formula, symmetry, system, method, remark, net moment [μB/atom]
HgGaAsPo, P3m1, -, DFT (r2SCAN), -, 0.00
CaRuO4, I4_1/a, "+1% (001) biaxial strain, out-of-plane dimension fixed", DFT (r2SCAN), -, 0.00
Cr4GaAlC2, P-6m2, -, DFT (r2SCAN), -, 0.00
FeIr5, Cm, -, OFR2, -, 0.51
ferric selenite, P6_3/m, -, revPBE+D3, D3 may have made this false; in its own antiferromagnetic order, 0.00
H2V2O5, C2/m, -, OFR2, -, 0.22
Tl4CaPu3O12, Im-3m, -, r²SCAN+U, -, 0.30
TaNbMn2Co4, P4/mmm, -, DFT (r2SCAN), -, 1.50
YCrOTe2, C2/m, -, DFT (r2SCAN), -, 0.62
MgTaMoO6, P4_2nm, -, r²SCAN+U, -, 0.11
NbCrMnGa, F-43m, -, DFT (r2SCAN), -, 0.75
Y4Mg3Rh2, P2/m, -, r²SCAN+rVV10, -, 0.00
LiYSiO4, P2_1/c, -, DFT (r2SCAN), -, 0.00
1T-vanadium ditelluride, -, "+2.25% shear, axes [1-100] and [11-20]", HSE06+D3(BJ), -, 0.42
K3NpCl6, R-3, -, r²SCAN+rVV10, -, 0.40
Gd2USe5, Pnma, -, DFT (r2SCAN), -, 0.00
PbMo3O6(PO4)2, P21/m, -, r²SCAN+U, -, 0.00
Ba4AlSi3, Pmm2, -, DFT (r2SCAN), -, 0.09
TbAgTe2, P-42_1m, -, mBEEF, not the ground state, 1.50
CuNi3O4, Cmmm, -, r²SCAN+U, the magnetic order is undecided, 0.00
titanium trifluoride, Cmmm, -, r²SCAN+U, -, 0.00
Ba2MnB2O6, C2/m, opposite spins on successive (110) layers, LDA+U, -, 0.00
Al2H3F3, P1, -, DFT (r2SCAN), -, 0.00
CaLaGe3, Cmcm, -, DFT (r2SCAN), -, 0.00
Sr3Mn2IrO9, P-3m1, -, r²SCAN+U, -, 0.33
CdNiC2O6, R-3, (0001) plane strained biaxially by +2%, vdW-DF-cx, -, 0.20
TiW2Os, F-43m, -, DFT (r2SCAN), -, 0.00
Ca3Fe2O5Br2, I4/mmm, on the lattice of Ca3Fe2O5Cl2, hybrid DFT (HSE06), -, 0.83
CoZn, Pmmn, -, DFT (r2SCAN), -, 0.79
RuIr2, P6_3/mmc, -, DFT (r2SCAN), -, 0.00
BaMn2Sb2, I4/mmm, -, HSE12s, not the ground state; doubtful: it relaxed to a cell whose proportions differ from the given one's by over 8%, 1.98
Li2Sr3Sn2, Immm, -, DFT (r2SCAN), the magnetic order is undecided, 0.06